Calculated properties

compound	space group	case	method	result
Ca5Ag2Au	I4/mcm	-	r2SCAN meta-GGA	lightness in the CIE L*a*b* color space 87; color coordinate a* 2; yellowness (b*) 5; CIELAB chroma C* 6
UIBr3	C2/m	-	HSE06 hybrid DFT	computed bandgap energy 2.55 eV
Ag2I3Br	P21/m	-	r²SCAN+rVV10	bulk modulus 21 GPa
InAl3As2Sb2	R3m	-	HSE06 hybrid DFT	lowest q = 0 optical phonon frequency ν_opt (minus sign if imaginary) 41.72 cm⁻¹
tetragonal In8RhSc2	P4/mmm, no. 123	-	r2SCAN meta-GGA	interband contribution to ε2 at 0.5 eV 49; interband contribution to ε2 at 0.75 eV 39; interband contribution to ε2 at 1 eV 43; interband contribution to ε2 at 1.25 eV 38; interband contribution to ε2 at 1.5 eV 36; interband contribution to ε2 at 2 eV 29
tetragonal Cu2Sr5O8	I4/mmm, no. 139	-	r2SCAN meta-GGA	VB1–VB2 splitting 0.12 eV
monoclinic Bi3Zn2Ca2	C2/m, no. 12	(0 0 1) face, outermost layer Ca, subsurface Bi	r²SCAN+rVV10	work function 4.00 eV
orthorhombic Al2CuMo	Cmmm, no. 65	-	r2SCAN meta-GGA	g(EF) 0.36 per eV per atom